Computed values

Q: What does DFT-PBEsol give for tetragonal Sr₅PdCd₄ (P4/m)?
A: The total spin moment per formula unit is 0.00 μB.